r²SCAN+rVV10 run on ordered YTe0.5Se0.5 in R3m, #160 finished: bulk modulus = 76 GPa
r²SCAN run on PtRh2Ti3 in Cmmm, #65 finished: bulk modulus = 206 GPa
r²SCAN+rVV10 run on C4H4BrKN2O3 in P2_1/c, #14 finished: bulk modulus = 20 GPa
r²SCAN run on ordered Mg0.25Cd0.75O in P-43m, #215 finished: bulk modulus = 111 GPa
MACE-MPA-0 (machine-learned potential) run on Hg4MgSe4Te in I-4m2, #119 finished: bulk modulus = 38 GPa
r²SCAN run on BaPdSnSi2 in I4mm finished: bulk modulus = 74 GPa
rVV10 run on MnPb2O2Cl2 in I4/mmm, #139 finished: bulk modulus = 54 GPa
r²SCAN run on CaLaPdAu in F-43m finished: bulk modulus = 68 GPa